r2SCAN+rVV10 predicts that K2TlTeS (P21/m) has a visible light transmission (VLT) through a 10 nm film of 76 %, a hyperbolic window width of 1.42 eV and an absorptive part ε<sub>2</sub> of the interband dielectric function averaged from 800 to 2500 nm of 0.53.
r2SCAN predicts that tetragonal Ag<sub>2</sub>Sr<sub>3</sub> (P4/mbm) has a visible light transmission (VLT) through a 10 nm film of 46 %, a hyperbolic window width of 0.00 eV and an absorptive part ε<sub>2</sub> of the interband dielectric function averaged from 800 to 2500 nm of 38.
r2SCAN+rVV10 predicts that monoclinic C<sub>8</sub>H<sub>24</sub>Br<sub>3</sub>N<sub>4</sub>O<sub>4</sub>Pd (C2) has a visible light transmission (VLT) through a 10 nm film of 97 %, a hyperbolic window width of 1.56 eV and an absorptive part ε<sub>2</sub> of the interband dielectric function averaged from 800 to 2500 nm of 0.02.
r2SCAN+rVV10 predicts that monoclinic HgAs<sub>2</sub> (C2/m) has a visible light transmission (VLT) through a 10 nm film of 32 %, a hyperbolic window width of 0.30 eV and an absorptive part ε<sub>2</sub> of the interband dielectric function averaged from 800 to 2500 nm of 1.3.
r2SCAN predicts that orthorhombic Ag<sub>8</sub>Sr<sub>3</sub> (Immm) has a visible light transmission (VLT) through a 10 nm film of 42 %, a hyperbolic window width of 0.00 eV and an absorptive part ε<sub>2</sub> of the interband dielectric function averaged from 800 to 2500 nm of 31.
r2SCAN gives rhombohedral AlZnPdCa (R3m) a visible light transmission (VLT) through a 10 nm film of 53 %, a hyperbolic window width of 0.00 eV and an absorptive part ε<sub>2</sub> of the interband dielectric function averaged from 800 to 2500 nm of 19.